First-principles data

Task: estimate the AM05 result for La2GaTe [P4/mmm, No. 123].
Answer: conventional cell volume 126.5 Å³ and number of atoms in the cell 4

Q: What does GGA-PBEsol give for Y2CdTi2S7 [C2/m, No. 12]?
A: The conventional cell volume (24 atoms) is 457.4 Å³.

Task: estimate the HSEsol result for BaMgPdCd [R3m].
Answer: conventional cell volume (hexagonal axes) 333.6 Å³ and number of atoms in the cell 12

Task: estimate the GGA-PBEsol result for ZrYAg6 [R-3m, No. 166].
Answer: conventional cell volume (hexagonal axes, 24 atoms) 447.3 Å³ and volume per atom 18.64 Å³

Q: What does r²SCAN+U give for ErFeO3 orthoferrite?
A: The conventional cell volume (Z = 4) is 221.2 Å³.

Task: estimate the HSE06 result for Na2WOCl5 [I4mm, No. 107].
Answer: conventional cell volume 501.0 Å³ and number of atoms in the cell 18

Task: estimate the HSEsol result for Ti5Re3 [Pmm2, No. 25].
Answer: conventional cell volume 122.7 Å³ and number of formula units Z 1

Q: What does r²SCAN give for Co2ZnSn4 [R-3m, No. 166]?
A: The conventional cell volume (hexagonal axes) is 400.1 Å³ and the number of formula units Z is 3.

Task: estimate the r²SCAN result for Sc10Ga3Ge3 [P-62m, No. 189].
Answer: conventional cell volume 329.3 Å³, number of formula units Z 1 and volume per atom 20.58 Å³

Q: What does SCAN give for fcc Ca [Fm-3m, No. 225]?
A: The conventional cell volume (4 atoms) is 170.4 Å³.

Q: What does GGA-PBEsol give for LiRhPtAl [F-43m, No. 216]?
A: The conventional cell volume (16 atoms) is 203.5 Å³.

Q: What does optB88-vdW give for Sr2Pb3 [P4/mbm, No. 127]?
A: The conventional cell volume is 363.9 Å³ and the number of atoms in the cell is 10.

Task: estimate the r²SCAN result for Sc2TiO5 [Pnma, No. 62].
Answer: conventional cell volume 356.2 Å³, number of atoms in the cell 32 and volume per atom 11.13 Å³

Task: estimate the r²SCAN result for Cu2NiSn [F-43m, No. 216].
Answer: conventional cell volume 215.2 Å³, number of formula units Z 4 and volume per atom 13.45 Å³

Task: estimate the r²SCAN result for Y2MnNi3Ga4 [P-4m2, No. 115].
Answer: conventional cell volume 165.5 Å³, number of atoms in the cell 10 and volume per atom 16.55 Å³

Q: What does r²SCAN-L give for RaF2 [Fm-3m, No. 225]?
A: The conventional cell volume (Z = 4) is 259.1 Å³ and the volume per atom is 21.59 Å³.